Calculated properties

Q: What does r2SCAN give for Ta3WAs4 (tantalum tungsten arsenide) [#2]?
A: The volume of the unit cell (16 atoms) is 279.4 Å³ and the volume per atom is 17.46 Å³.

Task: estimate the r²SCAN+SOC result for Sr2BaIn intermetallic [#99].
Answer: conventional cell volume (4 atoms) 189.3 Å³

Q: What does SevenNet-l3i5 (machine-learned potential) give for Au2AgBi3In2 intermetallic [#21] (remark: doubtful: it relaxed to a cell whose proportions differ from the given one's by over 8%)?
A: The conventional cell volume is 416.3 Å³ and the number of formula units Z is 2.

Q: What does HSE06 give for Zr2PdLi3Al2 intermetallic [#156] (remark: doubtful: this method may have relaxed the cell to another structure than the given one)?
A: The conventional cell volume is 142.6 Å³ and the number of atoms in the cell is 8.

Q: What does LDA give for tetragonal FeTe [P4/nmm]?
A: The unit-cell volume is 79.61 Å³, the number of atoms in the cell is 4 and the volume per atom is 19.90 Å³.

Q: What does PBE give for CsFe2Zn2As3 (cesium iron zinc arsenide) [#99]?
A: The conventional cell volume is 175.4 Å³ and the number of formula units Z is 1.

Task: estimate the PET-MAD-S 1.6 (machine-learned potential) result for Ga2Al2BiSb3 (gallium aluminum bismuth antimonide) [#5].
Answer: unit-cell volume 479.1 Å³ and number of atoms in the cell 16

Task: estimate the r2SCAN result for Li6PoO6 [#166].
Answer: volume of the unit cell (hexagonal axes, Z = 3) 434.1 Å³

Q: What does r²SCAN+rVV10 give for PbLaCuS3 (lead lanthanum copper sulfide) [#62]?
A: The cell volume V (Z = 4) is 527.3 Å³.

Q: What does HSE06 give for FrK2Ag2AuBi2 [#12]?
A: The unit cell volume (Z = 2) is 563.6 Å³.

Task: estimate the r2SCAN result for LaAuAl [P-6m2].
Answer: volume of the unit cell 144.8 Å³ and number of atoms in the cell 6

Task: estimate the r²SCAN+D4 result for Sc4Se3SCl4 [P2/c].
Answer: volume of the unit cell (24 atoms) 588.0 Å³